{"formula": "orthorhombic La3SnO", "sg": "Cmmm", "xc": "r2SCAN+rVV10", "CIE 1976 lightness": 76, "a* (CIELAB colour)": 0.00, "CIE b*": 4, "C* (CIELAB color)": 4}
{"formula": "cubic TaWZn4", "sg": "F-43m", "xc": "DFT (r2SCAN)", "CIE 1976 lightness": 75, "a* (CIELAB colour)": 0.00, "CIE b*": 0.00, "C* (CIELAB color)": 0.00}
{"formula": "monoclinic SnGeSe2", "sg": "P21/m", "xc": "r2SCAN+rVV10", "CIE 1976 lightness": 84, "a* (CIELAB colour)": -2, "CIE b*": 0.00, "C* (CIELAB color)": 2}
{"formula": "Ni5RuZn6", "sg": "Cmmm", "xc": "DFT (r2SCAN)", "CIE 1976 lightness": 80, "a* (CIELAB colour)": -1, "CIE b*": 7, "C* (CIELAB color)": 7}
{"formula": "cubic Ti6Ni7Ga16", "sg": "Fm-3m", "xc": "DFT (r2SCAN)", "CIE 1976 lightness": 79, "a* (CIELAB colour)": 0.00, "CIE b*": 6, "C* (CIELAB color)": 6}
{"formula": "orthorhombic Mg3Pd3Zn2", "sg": "Immm", "xc": "DFT (r2SCAN)", "CIE 1976 lightness": 87, "a* (CIELAB colour)": 3, "CIE b*": 11, "C* (CIELAB color)": 11}
{"formula": "monoclinic Sr3Ag2Sn4", "sg": "C2/m", "xc": "DFT (r2SCAN)", "CIE 1976 lightness": 74, "a* (CIELAB colour)": -5, "CIE b*": -6, "C* (CIELAB color)": 8}
{"formula": "cubic Nb6RhSn", "sg": "Pm-3", "xc": "DFT (r2SCAN)", "CIE 1976 lightness": 85, "a* (CIELAB colour)": -1, "CIE b*": 4, "C* (CIELAB color)": 4}
{"formula": "tetragonal Hf15In4Al", "sg": "P4/mmm", "xc": "DFT (r2SCAN)", "CIE 1976 lightness": 81, "a* (CIELAB colour)": 2, "CIE b*": 4, "C* (CIELAB color)": 5}
{"formula": "Ca3Pt2Zn2P4", "sg": "P-3m1", "xc": "DFT (r2SCAN)", "CIE 1976 lightness": 63, "a* (CIELAB colour)": 20, "CIE b*": 4, "C* (CIELAB color)": 21}
{"formula": "tetragonal La2AgAu3Zn4", "sg": "P-4m2", "xc": "DFT (r2SCAN)", "CIE 1976 lightness": 84, "a* (CIELAB colour)": -1, "CIE b*": 11, "C* (CIELAB color)": 11}
{"formula": "hexagonal CaPtAl9", "sg": "P63/mmc", "xc": "DFT (r2SCAN)", "CIE 1976 lightness": 86, "a* (CIELAB colour)": 0.00, "CIE b*": -2, "C* (CIELAB color)": 2}
{"formula": "tetragonal TaV2Sn", "sg": "P4/mmm", "xc": "DFT (r2SCAN)", "CIE 1976 lightness": 79, "a* (CIELAB colour)": 0.00, "CIE b*": 4, "C* (CIELAB color)": 4}
{"formula": "Sr2LaCu6", "sg": "P6/mmm", "xc": "DFT (r2SCAN)", "CIE 1976 lightness": 77, "a* (CIELAB colour)": 6, "CIE b*": 4, "C* (CIELAB color)": 7}
{"formula": "orthorhombic Ca2Cu2In", "sg": "Immm", "xc": "DFT (r2SCAN)", "CIE 1976 lightness": 86, "a* (CIELAB colour)": 1, "CIE b*": 8, "C* (CIELAB color)": 8}
{"formula": "WMoBeB", "sg": "Amm2", "xc": "DFT (r2SCAN)", "CIE 1976 lightness": 75, "a* (CIELAB colour)": -2, "CIE b*": 1, "C* (CIELAB color)": 2}
{"formula": "tetragonal LaRu2SnP", "sg": "P4/nmm", "xc": "DFT (r2SCAN)", "CIE 1976 lightness": 77, "a* (CIELAB colour)": 2, "CIE b*": 5, "C* (CIELAB color)": 6}
{"formula": "Ca2ScIn3", "sg": "Cmmm", "xc": "DFT (r2SCAN)", "CIE 1976 lightness": 82, "a* (CIELAB colour)": -2, "CIE b*": 1, "C* (CIELAB color)": 2}
{"formula": "trigonal Li3Cu4Ga2", "sg": "P-3m1", "xc": "DFT (r2SCAN)", "CIE 1976 lightness": 94, "a* (CIELAB colour)": -7, "CIE b*": 24, "C* (CIELAB color)": 25}
{"formula": "cubic Mg4Rh7Sb6", "sg": "Im-3m", "xc": "DFT (r2SCAN)", "CIE 1976 lightness": 79, "a* (CIELAB colour)": -1, "CIE b*": 3, "C* (CIELAB color)": 3}
{"formula": "hexagonal Zr2Ir3Al", "sg": "P63/mmc", "xc": "DFT (r2SCAN)", "CIE 1976 lightness": 79, "a* (CIELAB colour)": -1, "CIE b*": 2, "C* (CIELAB color)": 2}
{"formula": "cubic BaMg5", "sg": "F-43m", "xc": "DFT (r2SCAN)", "CIE 1976 lightness": 91, "a* (CIELAB colour)": 1, "CIE b*": 2, "C* (CIELAB color)": 2}
{"formula": "Ca4AgInN2", "sg": "Amm2", "xc": "DFT (r2SCAN)", "CIE 1976 lightness": 70, "a* (CIELAB colour)": 0.00, "CIE b*": 5, "C* (CIELAB color)": 5}
{"formula": "SrScAsH2", "sg": "Cmcm", "xc": "DFT (r2SCAN)", "CIE 1976 lightness": 64, "a* (CIELAB colour)": -1, "CIE b*": -5, "C* (CIELAB color)": 5}